crystal	space group	functional	result
Hf3PbO8 (hafnium lead oxide)	I-42m, No. 121	GGA-PBEsol	maximum phonon frequency at Γ (simulation cell) 678.8 cm-1
PbSe2	Fd-3m	PET-OMat-S (machine-learned potential)	maximum phonon frequency at Γ (simulation cell) 156.6 cm-1
Ga2Al2AsP2Sb	Cmm2, No. 35	HSE	maximum phonon frequency at Γ (simulation cell) 411.8 cm-1; E_mix (ref. Ga2Al2As3Sb and Ga2Al2P3Sb, both Cmm2) 3.101 meV per atom